1. LaPd4As2 (space group P42/mnm): r2SCAN volume of the unit cell (Z = 2) 249.9 Å³
2. CaSe (space group F-43m): PBEsol+D3(BJ) unit cell volume 267.4 Å³, number of formula units Z 4
3. HfGeN2O (space group I4mm): r2SCAN unit cell volume (Z = 2) 151.5 Å³, volume per atom 15.15 Å³
4. IClO4 (space group C2/c): r2SCAN+D4 cell volume V 460.6 Å³, number of formula units Z 4
5. NiRuSi4 (space group R-3m): MACE-MPA-0 (machine-learned potential) unit-cell volume (hexagonal axes, 18 atoms) 258.7 Å³
6. Ni6PdIr2Fe3 (space group Pmm2): MACE-MPA-0 (machine-learned potential) volume of the conventional unit cell (12 atoms) 147.3 Å³
7. Si7Ge4Sn3 (space group Cm): PBE unit-cell volume (Z = 2) 680.5 Å³, volume per atom 24.30 Å³
8. Rh4BaGe4 (space group I4/m): r2SCAN volume of the conventional unit cell 339.5 Å³, number of atoms in the cell 18
9. OsNi3 (space group I4/mmm): PBE volume of the unit cell 93.28 Å³, number of formula units Z 2
10. CaAl2ZrO6 (space group Imm2): SevenNet-0 (machine-learned potential) unit cell volume (20 atoms) 204.4 Å³
11. MoTiSi4 (space group F222): PBE volume of the conventional unit cell 332.9 Å³, number of formula units Z 4, volume per atom 13.87 Å³
12. Sr3Ca13 (space group Amm2): r2SCAN unit cell volume 1458 Å³, number of formula units Z 2